* Mg2Pd4AlSn [R-3m]: r²SCAN crystallographic density Dx 8.16 g/cm^3, formation energy with respect to competing phases 4 meV per atom, atomization energy per atom 4.08 eV/atom, D(EF) 0.28 per eV per atom
* RbSbB2O6 [Pmn21]: r²SCAN crystallographic density Dx 4.04 g/cm^3